Computed values

1. Pb4SnS5 (No. 139): r2SCAN+rVV10 cell volume (Z = 2) 516.8 Å³
2. Cu2InAlSe4 (No. 164): MACE-MPA-0 (machine-learned potential) cell volume 198.7 Å³, number of formula units Z 1
3. C4H7ON (No. 2): r2SCAN+rVV10 unit cell volume 201.2 Å³, number of formula units Z 2, volume per atom 7.740 Å³
4. Mg2SnGeAs4 (No. 82): r2SCAN+rVV10 cell volume V 413.4 Å³, number of formula units Z 2
5. AlBNP (P3m1): LDA cell volume (Z = 1) 50.38 Å³
6. NaInO2 (R-3m): HSE06+D3 cell volume V (hexagonal axes, Z = 3) 142.8 Å³
7. Mg2AgInS4 (Cm): r2SCAN+D4 volume of the unit cell 372.9 Å³, number of atoms in the cell 16, volume per atom 23.31 Å³
8. Mg2SiGeO6 (No. 12): vdW-DF2 unit cell volume 185.9 Å³, number of formula units Z 2, volume per atom 9.297 Å³
9. InGa3P3Sb (No. 1): revTPSS unit cell volume 188.6 Å³, number of formula units Z 1
10. Ba2LaNi3O7 (No. 47): PBE+U cell volume 185.1 Å³, number of formula units Z 1
11. Ta2NbB4 (Immm): HISS volume of the unit cell (Z = 2) 142.7 Å³
12. Sr5Ca (No. 189): PET-OMAD-S (machine-learned potential) cell volume (Z = 1) 299.9 Å³
13. ordered Cd0.75Zn0.25Te (No. 156): PET-OMAD-S (machine-learned potential) volume of the unit cell (8 atoms) 261.4 Å³
14. wurtzite indium arsenide (No. 186): vdW-DF-C09 cell volume 115.4 Å³, number of formula units Z 2
15. TiVSi2 (Pmmm): LDA cell volume 52.20 Å³, number of atoms in the cell 4
16. LiInC (No. 216): PBEsol unit cell volume 153.7 Å³, number of atoms in the cell 12